{"formula": "LaAg2CuF8", "sg": "P-1, No. 2", "xc": "r2SCAN+U", "spin polarisation at Fermi level [%]": 100}
{"formula": "YZnIn", "sg": "P-6m2", "xc": "DFT-r2SCAN", "spin polarisation at Fermi level [%]": -10}